Q: What does optB86b-vdW give for TiSb₂H (R3m)?
A: The cell volume V (hexagonal axes, 12 atoms) is 224.8 Å³.

Task: estimate the PBEsol result for Ba₅Bi₂OTe (P4/mmm).
Answer: cell volume V (9 atoms) 340.9 Å³

Task: estimate the r2SCAN result for PtGeSe (Pmn2₁).
Answer: cell volume V (Z = 2) 115.1 Å³ and volume per atom 19.19 Å³

Q: What does r2SCAN give for LiLaGe₂ (Pnma)?
A: The cell volume V is 346.6 Å³ and the number of atoms in the cell is 16.

Q: What does PBEsol give for MgO (P42/mnm)?
A: The cell volume V (Z = 4) is 99.38 Å³.

Q: What does r²SCAN+U give for Co₃Fe₂F₁₅ (C2/c)?
A: The cell volume V is 986.4 Å³ and the number of formula units Z is 4.

Q: What does PBEsol give for In₃Ga₂AlAs₃N₃ (P3m1)?
A: The cell volume V is 450.2 Å³ and the number of formula units Z is 2.

Q: What does r2SCAN give for SnPbSi₄CGe₅ (R3)?
A: The cell volume V (hexagonal axes) is 770.4 Å³ and the number of atoms in the cell is 36.

Task: estimate the LDA result for Zn₄SeTeS₂ (Cm).
Answer: cell volume V 340.5 Å³ and number of formula units Z 2

Q: What does r2SCAN give for Mg₃Au₂Hg (P4/mmm)?
A: The cell volume V is 110.8 Å³ and the number of formula units Z is 1.

Task: estimate the r2SCAN result for FeGa (R-3m).
Answer: cell volume V (hexagonal axes) 1036 Å³ and number of formula units Z 39

Q: What does PBEsol give for Cs₂YScS₄ (P-3m1)?
A: The cell volume V is 211.2 Å³ and the number of atoms in the cell is 8.

Task: estimate the SevenNet-l3i5 (machine-learned potential) result for RbZnI₃ (Cmc2₁).
Answer: cell volume V (20 atoms) 977.2 Å³

Q: What does r²SCAN+U give for Pu₂F₅ (C2/c)?
A: The cell volume V is 412.7 Å³ and the number of formula units Z is 4.

Task: estimate the r2SCAN result for SrCoMnN2 (R3).
Answer: cell volume V (hexagonal axes) 634.9 Å³ and number of formula units Z 9

Q: What does PBE give for VNbCSi (R3m)?
A: The cell volume V (hexagonal axes) is 155.7 Å³ and the number of atoms in the cell is 12.